DFT results

PET-OMAD-S (machine-learned potential) predicts that W3Al in No. 223 has a frequency of the lowest Γ-point optical mode (negative values denote imaginary frequencies) of 114.4 cm⁻¹, a direction-averaged CLTE at 300 K of 6.131 ppm/°C, a Grüneisen parameter at 300 K of 1.814, a constant-pressure heat capacity at 300 K of 92.84 J/(mol K) and a S_298.15 of 123.60 J/(mol K).

r²SCAN predicts that Ti9Cr4Ni in P63/mmc has an E_hull of 57 meV atom⁻¹, an E_coh per atom of 4.34 eV atom⁻¹, a total DOS at the Fermi energy of 0.95 per eV per atom, a band-structure Sommerfeld coefficient γ_band of 31.2 mJ/(mol K²) and a density of 5.30 g cm⁻³.

r²SCAN predicts that BaBiF7 in No. 205 has a constant-volume heat capacity at 50 K of 51.3 J/(mol K), a constant-volume heat capacity at 100 K of 103.5 J/(mol K), a constant-volume heat capacity at 200 K of 165.6 J/(mol K), a constant-volume heat capacity at 298 K of 192.6 J/(mol K), a constant-volume heat capacity at 600 K of 215.1 J/(mol K) and a constant-volume heat capacity at 1000 K of 221.4 J/(mol K).

r²SCAN predicts that MgCu4Zn8 in No. 87 has an E_hull of 67 meV atom⁻¹, an E_coh per atom of 2.31 eV atom⁻¹, a total DOS at the Fermi energy of 0.23 per eV per atom, a band-structure Sommerfeld coefficient γ_band of 7.0 mJ/(mol K²) and a density of 7.62 g cm⁻³.

r²SCAN gives Sr2AgAu3Sn4 in No. 115 an E_hull of 0.0 meV atom⁻¹, an E_coh per atom of 3.52 eV atom⁻¹, a total DOS at the Fermi energy of 0.35 per eV per atom, a band-structure Sommerfeld coefficient γ_band of 8.3 mJ/(mol K²), a density of 8.90 g cm⁻³ and a spin-orbit-corrected formation energy per atom of -0.552 eV atom⁻¹.

r²SCAN predicts that Pt5Al3 (Al → Zn substitution at 5 of 12 Al sites) has a volume change relative to the constituent elements of -5.25 %, a heat of formation of -0.801 eV/atom and a formation energy relative to competing phases of -0.0016 eV/atom.

PBEsol+DMFT gives YTiGe in No. 129 an electronic specific heat coefficient of 8.385 mJ/(mol K²).

PBEsol+DMFT predicts that Co10CuPd in No. 187 (periodic 1/1 multilayer) has an electronic specific heat coefficient of 150.8 mJ/(mol K²).

r²SCAN predicts that NbNi6Ge in No. 187 has an E_hull of 88 meV atom⁻¹, an E_coh per atom of 4.95 eV atom⁻¹, a total DOS at the Fermi energy of 0.35 per eV per atom, a band-structure Sommerfeld coefficient γ_band of 6.72 mJ/(mol K²) and a density of 9.31 g cm⁻³.

r²SCAN predicts that La5Sc2Mg in No. 107 has an E_hull of 89 meV atom⁻¹, an E_coh per atom of 3.63 eV atom⁻¹, a total DOS at the Fermi energy of 0.93 per eV per atom, a band-structure Sommerfeld coefficient γ_band of 17.52 mJ/(mol K²) and a density of 5.26 g cm⁻³.

r²SCAN predicts that La2AuZn2 in C2/m has an E_hull of 58 meV atom⁻¹, an E_coh per atom of 3.39 eV atom⁻¹, a total DOS at the Fermi energy of 0.70 per eV per atom, a band-structure Sommerfeld coefficient γ_band of 8.25 mJ/(mol K²), a density of 8.10 g cm⁻³ and a spin-orbit-corrected formation energy per atom of -0.558 eV atom⁻¹.

r2SCAN+rVV10 gives CsK4I5 in Immm a vibrational entropy S_vib at T = 50 K of 141 J/(mol K), a vibrational entropy S_vib at T = 100 K of 281 J/(mol K), a vibrational entropy S_vib at T = 200 K of 445 J/(mol K), a vibrational entropy S_vib at T = 298 K of 542 J/(mol K), a vibrational entropy S_vib at T = 600 K of 716 J/(mol K) and a vibrational entropy S_vib at T = 1000 K of 843 J/(mol K).

r²SCAN predicts that Ca6Ag3Zn in No. 11 has an E_hull of 72 meV atom⁻¹, an E_coh per atom of 2.44 eV atom⁻¹, a total DOS at the Fermi energy of 0.67 per eV per atom, a band-structure Sommerfeld coefficient γ_band of 15.7 mJ/(mol K²) and a density of 3.43 g cm⁻³.

r2SCAN+rVV10 predicts that melt-quenched amorphous In–Mg–Al–O (28.2 at.% In, 7.5 at.% Mg, 5.8 at.% Al and 58.5 at.% O) (remark: a learned potential made the glass) has a phonon entropy at 300 K of 2.44 k_B per atom and a zero-point energy of 66.0 meV atom⁻¹.

r2SCAN+rVV10 predicts that amorphous As14Sn11Te75 (remark: a learned potential made the glass) has a phonon entropy at 300 K of 6.05 k_B per atom and a zero-point energy of 17.4 meV atom⁻¹.

r²SCAN gives MnCo2Ga3 in No. 123 a constant-volume heat capacity at 50 K of 30.0 J/(mol K), a constant-volume heat capacity at 100 K of 87.0 J/(mol K), a constant-volume heat capacity at 200 K of 129.0 J/(mol K), a constant-volume heat capacity at 298 K of 139.8 J/(mol K), a constant-volume heat capacity at 600 K of 147.0 J/(mol K) and a constant-volume heat capacity at 1000 K of 148.8 J/(mol K).